Computed values

## CrFeAlB2 (space group Amm2)
DFT (r2SCAN) results
g(E_F): 0.15 per eV per atom

## BaSn5 (space group #71)
DFT (r2SCAN) results
g(E_F): 0.41 per eV per atom